First-principles data

## CaGe(BO3)2 (R-3)
DFT (r2SCAN) results
density of states effective mass for electrons: 1.5 mₑ
effective DOS N_c (T = 300 K): 4.8e+19 per cm³
energy distance from the lowest conduction band to the next: 2.02 eV
m_h: 4.8 mₑ
hole density-of-states effective mass: 14 mₑ
effective density of states in the valence band at 300 K: 1.3e+21 per cm³

## Li3Ni(CO3)(PO4) (P2_1/m)
r²SCAN+U results
density of states effective mass for electrons: 24 mₑ
effective DOS N_c (T = 300 K): 3e+21 per cm³
energy offset of the next same-spin conduction band: 0.00 eV
m_h: 17 mₑ
hole density-of-states effective mass: 12 mₑ
effective density of states in the valence band at 300 K: 9.9e+20 per cm³